r2SCAN run on tetragonal CeZr2GeO8 (I-42m) finished: unit-cell volume (24 atoms) = 282.7 Å³
MACE-MPA-0 (machine-learned potential) run on AgMgAsS4 (I-4) finished: unit-cell volume = 328.3 Å³, number of atoms in the cell = 14
LDA run on rhombohedral ordered SnS0.25Te0.75 (R-3m) finished: unit-cell volume (hexagonal axes) = 682.7 Å³, number of atoms in the cell = 24
r2SCAN+rVV10 run on orthorhombic Cs2Th2Se5 (Cmc2_1) finished: unit-cell volume (Z = 4) = 1327 Å³
PBE run on KLiSbNbO6 (R3) finished: unit-cell volume (hexagonal axes) = 369.8 Å³, number of formula units Z = 3, volume per atom = 12.33 Å³
r2SCAN run on monoclinic Ta3V10S24 (Cm) finished: unit-cell volume (74 atoms) = 1388 Å³
r2SCAN run on trigonal InAlTeO6 (P312) finished: unit-cell volume = 99.54 Å³, number of formula units Z = 1
SevenNet-0 (machine-learned potential) run on orthorhombic In3AlNP3 (Amm2) finished: unit-cell volume = 349.8 Å³, number of atoms in the cell = 16
r2SCAN run on Ga6AlP3As4 (R3m) finished: unit-cell volume (hexagonal axes) = 910.4 Å³, number of formula units Z = 3, volume per atom = 21.68 Å³
r2SCAN+D4 run on hexagonal La2PtBiSb (P-6m2) finished: unit-cell volume (5 atoms) = 153.0 Å³
r2SCAN run on TiVCo2As2 (P-4m2) finished: unit-cell volume = 84.99 Å³, number of formula units Z = 1
r2SCAN run on tetragonal Hf3Te (I-4) finished: unit-cell volume (32 atoms) = 703.9 Å³, volume per atom = 22.00 Å³
PBEsol run on K2TeO3 (P321) finished: unit-cell volume = 240.4 Å³, number of formula units Z = 2
PBEsol run on A15 Nb3Ge (Pm-3n) finished: unit-cell volume (8 atoms) = 133.0 Å³
r2SCAN run on triclinic Rb2Na3(N3)5 (P-1) finished: unit-cell volume = 331.0 Å³, number of formula units Z = 1, volume per atom = 16.55 Å³
r2SCAN run on cubic BaNi4Sn12 (Im-3) finished: unit-cell volume = 792.9 Å³, number of formula units Z = 2, volume per atom = 23.32 Å³
PBEsol run on orthorhombic Fe3Co (Immm) finished: unit-cell volume = 88.10 Å³, number of formula units Z = 2, volume per atom = 11.01 Å³
r2SCAN+D3(BJ)-ATM run on CsKWO2F4 (Cm) finished: unit-cell volume = 316.7 Å³, number of formula units Z = 2
PBEsol run on SrPd2P4 (I4/mmm) finished: unit-cell volume = 265.5 Å³, number of formula units Z = 2
r2SCAN+rVV10 run on C8H4Cl2N2 (C2/c) finished: unit-cell volume = 752.6 Å³, number of formula units Z = 4
r2SCAN+rVV10 run on tetragonal HgF2 (P4_2/mnm) finished: unit-cell volume (6 atoms) = 97.80 Å³, volume per atom = 16.30 Å³
PBEsol run on tetragonal RhCu2Ga (P4/mmm) finished: unit-cell volume = 50.01 Å³, number of formula units Z = 1
SevenNet-0+D3(BJ) (machine-learned potential) run on zinc blende HgSe finished: unit-cell volume (8 atoms) = 236.7 Å³
r2SCAN run on monoclinic GaCrO3 (C2/m) finished: unit-cell volume = 210.8 Å³, number of formula units Z = 4, volume per atom = 10.54 Å³